Calculated properties

r2SCAN gives Ca2Ag6Ga (R-3m) a unit-cell volume (hexagonal axes) of 559.2 Å³ and a number of atoms in the cell of 27.